DFT (r2SCAN) run on K2Ni3S4 (space group Fmmm) finished: electron effective mass m* = 1.20 mₑ
TASK run on NaLiZnS2 (space group P3m1), +0.75% biaxial strain in the (0001) plane finished: electron effective mass m* = 0.29 mₑ
r²SCAN+rVV10 run on MgWO4 (space group C2/c) finished: electron effective mass m* = 2.20 mₑ
MVS run on CsKCd2As2 (space group P3m1) finished: electron effective mass m* = 0.11 mₑ
PBEsol+D3(BJ) run on C6H10N4O (space group P-1) finished: electron effective mass m* = 2.79 mₑ
DFT (PBEsol) run on SrMnTeO6 (space group P312) finished: electron effective mass m* = 0.90 mₑ
r²SCAN+U run on CaLa2MnO6 (space group R-3) finished: electron effective mass m* = 2.70 mₑ
MN15-L run on SrPbF6 (space group R-3) finished: electron effective mass m* = 0.67 mₑ
r²SCAN+rVV10 run on C9H13CuN4S4 (space group P-1) finished: electron effective mass m* = 15.00 mₑ
SCAN+rVV10 run on Ag2TiBr6 (space group R-3) (remark: doubtful) finished: electron effective mass m* = 1.56 mₑ
r²SCAN+rVV10 run on KBa2Br5 (space group Immm) finished: electron effective mass m* = 0.41 mₑ
DFT (r2SCAN) run on Mg8SeTe7 (space group Pmm2) finished: electron effective mass m* = 0.23 mₑ
DFT (r2SCAN) run on TeO2 (space group Ima2) finished: electron effective mass m* = 0.62 mₑ
r²SCAN+rVV10 run on BaCaAsF (space group P4/nmm) finished: electron effective mass m* = 0.96 mₑ
r²SCAN+rVV10 run on Ba6N3HBr2 (space group P-3m1) finished: electron effective mass m* = 0.69 mₑ
DFT (r2SCAN) run on Ba3Ga2O6 (space group I4/mmm) finished: electron effective mass m* = 0.42 mₑ
DFT (r2SCAN) run on SbO2 (space group Pnna) finished: electron effective mass m* = 0.81 mₑ
HSE06+D3(BJ) run on Al2Sn2Si2O11 (space group P-1) finished: electron effective mass m* = 0.51 mₑ
r²SCAN+D3(BJ)-ATM run on Cu2Ga4P2SeS3 (space group C2) finished: electron effective mass m* = 0.17 mₑ
AK13 run on Al4Si3GeP4 (space group Cm) finished: electron effective mass m* = 0.41 mₑ
r²SCAN+rVV10 run on RbPCl6 (space group C2/c) finished: electron effective mass m* = 3.40 mₑ
DFT (r2SCAN) run on NaPbRhF6 (space group P4_2nm) finished: electron effective mass m* = 5.10 mₑ
r²SCAN+U+rVV10 run on V3BrCl7 (space group Cm) finished: electron effective mass m* = 6.50 mₑ
DFT (r2SCAN) run on KInMoWO8 (space group P3m1) finished: electron effective mass m* = 2.67 mₑ
r²SCAN+U run on spinel CdFe2O4 finished: electron effective mass m* = 18.00 mₑ
r²SCAN+rVV10 run on C3H7NO (space group P-1) finished: electron effective mass m* = 3.30 mₑ
rVV10 run on Kr (space group P6_3/mmc) finished: electron effective mass m* = 0.43 mₑ; vs lab value: Kr (solid, Fm-3m): electron mass 0.5 m_e (from Wannier series of methyl iodide impurity, impurity absorption spectra)
r²SCAN+rVV10 run on Mg2Te3 (space group C2/c) finished: electron effective mass m* = 0.31 mₑ
LDA+U run on Zn3In2Se6 (space group R3) finished: electron effective mass m* = 0.10 mₑ
DFT (r2SCAN) run on FeSn3Se (space group Pm-3m) finished: electron effective mass m* = 0.40 mₑ
r²SCAN+U run on ludwigite-type Ni2AlO2(BO3) finished: electron effective mass m* = 9.20 mₑ
DFT (r2SCAN) run on Mg5HgS4Se2 (space group P3m1) finished: electron effective mass m* = 0.27 mₑ